Calculated properties

DFT (PBEsol) gives RuCo4AlSi4 [Amm2] a unit cell volume (Z = 2) of 220.6 Å³.
DFT (r2SCAN) predicts that Ca4CrCo2C5 [C2/m] has a volume of the conventional unit cell of 388.3 Å³, a number of formula units Z of 2 and a volume per atom of 16.18 Å³.
hybrid DFT (HSE06) gives In8Sb2AsP3 [Pm] a unit cell volume of 341.1 Å³ and a number of atoms in the cell of 14.
PET-OMat-S (machine-learned potential) predicts that CoFeNi6 [Fm-3m] has a unit cell volume of 348.1 Å³ and a number of atoms in the cell of 32.
r2SCAN+SOC predicts that Al5P2As2Sb [R3m] has a unit cell volume (hexagonal axes) of 693.3 Å³ and a number of formula units Z of 3.
r2SCAN+rVV10 gives Li2Ba2ZrS5 [C2/m] a cell volume of 461.2 Å³ and a number of atoms in the cell of 20.
DFT (r2SCAN) predicts that NaN3 [R-3m] has a cell volume V (hexagonal axes, 12 atoms) of 170.2 Å³ and a volume per atom of 14.18 Å³.
DFT (r2SCAN) predicts that Cr5Rh6Pt [Immm] has a cell volume of 329.0 Å³, a number of formula units Z of 2 and a volume per atom of 13.71 Å³.
r2SCAN+rVV10 predicts that Ba2Cu2Se2S [C2/m] has a unit cell volume (14 atoms) of 335.9 Å³.
DFT (r2SCAN) predicts that Mg2AuI5 [C2/m] has a unit cell volume (32 atoms) of 1201 Å³ and a volume per atom of 37.52 Å³.
DFT (r2SCAN) gives Ti5CrRh4 [P4/mmm] a unit cell volume of 145.1 Å³ and a number of atoms in the cell of 10.
hybrid DFT (HSE06) predicts that CaIr2Pb7 [I4/mmm] has a conventional cell volume of 519.7 Å³ and a number of atoms in the cell of 20.
DFT (r2SCAN) predicts that Y2InGe2 [P4/mbm] has a volume of the unit cell of 228.1 Å³, a number of atoms in the cell of 10 and a volume per atom of 22.81 Å³.
DFT (PBE) gives Th2Rh3Si5 [Ibam] a unit-cell volume of 694.0 Å³, a number of atoms in the cell of 40 and a volume per atom of 17.35 Å³.
SCAN predicts that Ti4SbN2S [P-6m2] has a unit cell volume (Z = 1) of 106.1 Å³.
MACE-MPA-0 (machine-learned potential) predicts that Pb2SeTe [C2/m] has a unit cell volume (16 atoms) of 524.6 Å³ and a volume per atom of 32.79 Å³.
PET-OMAD-S (machine-learned potential) gives CdHgAsI [R3m] a cell volume V (hexagonal axes) of 394.2 Å³ and a number of atoms in the cell of 12.
DFT (PBEsol) predicts that MnAgIn2Se4 [I-42m] has a unit cell volume of 433.3 Å³, a number of atoms in the cell of 16 and a volume per atom of 27.08 Å³.
DFT (PBE) predicts that AuScO3 [C2/c] has a volume of the conventional unit cell (Z = 4) of 267.2 Å³.
DFT (r2SCAN) gives LiBaP7 [Ama2] a unit cell volume of 879.5 Å³ and a number of atoms in the cell of 36.
DFT (r2SCAN) predicts that YSF [Cmcm] has a unit cell volume of 247.2 Å³ and a number of formula units Z of 4.
r2SCAN+rVV10 gives Li2BaSiTe4 [I-42m] a cell volume V of 499.4 Å³ and a number of formula units Z of 2.
r2SCAN+rVV10 predicts that Sc4GeBr6 [Pbam] has a cell volume of 629.9 Å³ and a number of atoms in the cell of 22.
DFT (r2SCAN) predicts that Fe5CoB2 [Amm2] has a volume of the unit cell (Z = 2) of 159.0 Å³.
hybrid DFT (HSE06) gives Ta4Ru2NiAl9 [P4mm] a unit cell volume (16 atoms) of 241.7 Å³.
DFT (r2SCAN) predicts that BaSrSi3O8 [P21/c] has a unit cell volume of 792.5 Å³ and a number of atoms in the cell of 52.
DFT (r2SCAN) gives Zr2Ni6Zn [P-3m1] a unit cell volume (Z = 1) of 119.2 Å³ and a volume per atom of 13.24 Å³.
DFT (r2SCAN) predicts that Hg11Cd12CrO24 [Cm] has a volume of the unit cell of 1566 Å³ and a number of formula units Z of 2.
DFT (r2SCAN) predicts that CaPd3P2 [P-3m1] has a cell volume (Z = 1) of 102.8 Å³ and a volume per atom of 17.13 Å³.
OFR2 gives CdHgSe2 [P-4m2] a cell volume V of 114.7 Å³, a number of formula units Z of 1 and a volume per atom of 28.68 Å³.
MS2 gives bcc Fe [Im-3m] a unit-cell volume of 22.10 Å³, a number of atoms in the cell of 2 and a volume per atom of 11.05 Å³.
DFT (PBEsol) predicts that Li2SrGeS4 [I-42m] has a unit-cell volume (16 atoms) of 326.5 Å³.